First-principles data

r2SCAN+U+rVV10 predicts that triclinic Rb2KWCl8 in P-1, No. 2 has an energy above the ground-state hull of 83 meV per atom and a mass per unit volume of 3.14 g cm⁻³.

PET-OMAD-S (machine-learned potential) predicts that trigonal BaSrPt2Ga2 in P-3m1, No. 164 has an average volume per atom of 24.8 Å³/atom.

r2SCAN+rVV10 with HSE06 band edges predicts that AlGaAs2 (100) [zincblende (110)]/K2O (111) has a hole barrier from AlGaAs2 into K2O of -0.53 eV and an electron barrier from K2O into AlGaAs2 of -1.99 eV.

HISS predicts that rhombohedral Ti2W5 in R-3m, No. 166 has a calculated VBM–CBM gap of 0.00 eV.

hybrid DFT (HSE06) gives hexagonal beryllium monosulfide (BeS) in P63mc, No. 186 a calculated VBM–CBM gap of 4.58 eV. In experiments on BeS (F-43m), the band gap is 5.5 eV.

DFT (LDA) predicts that Bi2Te3-type In2Te3 in R-3m has a frequency of the lowest Γ-point optical mode (negative values denote imaginary frequencies) of 36.18 cm^-1.

r2SCAN+rVV10 gives triclinic Sr3LaBi4Cu2O12 in P1, No. 1 a Fermi-level density of states g(EF) in the presence of SOC of 0.11 per eV per atom.

r2SCAN+rVV10 predicts that a-Sb31Se35Te34 (remark: a learned potential made the glass) has a dens. of 5.53 g cm⁻³.

DFT (r2SCAN) predicts that cubic TiVMn2 in Fm-3m, No. 225 has a net magnetization of 0.21 μ_B/atom.

DFT (r2SCAN) predicts that NiRhPt6 in P4/mmm has an average volume per atom of 14.7 Å³/atom.

DFT (r2SCAN) predicts that Ag3Ga2AlSe6 in I-4 (at 300 K) has a median mean free path (MFP) of heat-conducting phonons of 14 nm, a median group speed of heat-conducting phonon modes of 1.5 km/s and a median heat-carrier lifetime of 6.5 ps.

DFT (r2SCAN) predicts that trigonal SrNpTaO6 in P-31c, No. 163 has an energy above the ground-state hull of 104 meV per atom, an atomisation energy per atom of 6.71 eV atom⁻¹, a mass per unit volume of 7.18 g cm⁻³ and a SOC-corrected formation energy of -3.252 eV atom⁻¹.